PBEsol on HSE06 bands with spin–orbit coupling predicts that ordered In$_{0.5}$Sc$_{0.5}$N (space group P3m1) (remark: doubtful) has a μ$_{h}$ along c at 300 K of 0.236 cm²/Vs.